Calculated properties

We ran r2SCAN+rVV10 on Cs₂NaInBi₂ in Ibam and found that its shear modulus is 7.5 GPa, its elastic modulus (E) is 19.6 GPa, its Poisson's ratio ν is 0.30, its theoretical density is 5.61 g/cc, its bulk modulus is 16.7 GPa and its universal anisotropy index A^U is 2.0.
When Na₄CdOF₄ in P4/mmm (temperature: 300) is calculated with PET-OMAD, anharmonic (SCPH), on a structure that the potential relaxed and DFT didn't, the degree of anharmonicity σ at 300 K from SCPH with a machine-learning interatomic potential, neglecting zero-point vibrations is 0.32.
When B4CN4 in R-3c is calculated with r2SCAN meta-GGA, the formation energy per atom is -1.17 eV atom⁻¹.
When ordered Zr₀.₅Ti₀.₅PtSi in R3m is calculated with HSE06 hybrid DFT, the computed Eg (direct) is 2.123 eV and the hole effective mass mh* harmonically averaged over directions is 0.552 m_e.